Computed values

compound	space group	theory	remark	volume of the conventional unit cell [Å³]	number of atoms in the cell
SF₄	P2₁2₁2₁	PET-MAD-S 1.6+D3(BJ) (machine-learned potential)	doubtful: it relaxed to a cell whose proportions differ from the given one's by over 8%	285.5	20